r²SCAN+U run on Cs3UF7 (Cm) finished: energy above hull = 14 meV/atom, density = 4.86 g/cm³
r2SCAN run on Sr2P6O17 (P21) finished: energy above hull = 0.0 meV/atom, cohesive energy = 5.46 eV/atom, density = 3.16 g/cm³
r2SCAN run on KCsCN2 (Cm) finished: energy above hull = 38 meV/atom, cohesive energy = 4.29 eV/atom, density = 3.21 g/cm³
r2SCAN run on AlInMgO4 (P4122) finished: energy above hull = 77 meV/atom, cohesive energy = 5.36 eV/atom, density = 5.04 g/cm³
r²SCAN+rVV10 run on C12H16N2O5S (P-1) finished: energy above hull = 167 meV/atom, cohesive energy = 4.73 eV/atom, density = 1.51 g/cm³
r2SCAN run on ZnO (I4/m) finished: energy above hull = 116 meV/atom, cohesive energy = 3.68 eV/atom, density = 4.82 g/cm³ [experiment: ZnO (P63mc): cohesive energy = 174 kcal/mol, density = 5.606 g/cm³ (bulk)]
r²SCAN+U+rVV10 run on TiIn2CsBr6 (Cm) finished: energy above hull = 21 meV/atom, density = 4.47 g/cm³
r2SCAN run on RbAsO2 (Pbcm) finished: energy above hull = 0.0 meV/atom, cohesive energy = 3.97 eV/atom, density = 4.01 g/cm³
r2SCAN run on K5TlCO3Se3 (P-1) finished: energy above hull = 0.0 meV/atom, cohesive energy = 3.78 eV/atom, density = 3.69 g/cm³, formation energy with spin-orbit coupling = -1.472 eV/atom
r²SCAN+rVV10 run on C12H12O4 (C2/m) finished: energy above hull = 392 meV/atom, cohesive energy = 4.82 eV/atom, density = 1.52 g/cm³
r2SCAN run on Ba2Cu2Te4O11Br2 (P-1) finished: energy above hull = 0.0 meV/atom, cohesive energy = 4.13 eV/atom, density = 5.52 g/cm³, formation energy with spin-orbit coupling = -1.508 eV/atom
r2SCAN run on W2Pr2O9 (P21/c) (remark: 4f levels left out) finished: energy above hull = 0.0 meV/atom, density = 7.76 g/cm³, formation energy with spin-orbit coupling = -2.958 eV/atom [experiment: density = 7690 kg/m³]
r²SCAN+rVV10 run on AgCsHBr3 (C2/m) finished: energy above hull = 84 meV/atom, cohesive energy = 2.65 eV/atom, density = 4.28 g/cm³
r2SCAN run on KCu2VS4 (Ama2) finished: energy above hull = 0.0 meV/atom, cohesive energy = 4.11 eV/atom, density = 3.24 g/cm³
r2SCAN run on Tm2H4S (R-3m) (remark: 4f levels left out) finished: energy above hull = 0.0 meV/atom, density = 7.95 g/cm³
r²SCAN+rVV10 run on CdNa2TeS (P3m1) finished: energy above hull = 1 meV/atom, cohesive energy = 2.83 eV/atom, density = 4.10 g/cm³, formation energy with spin-orbit coupling = -0.995 eV/atom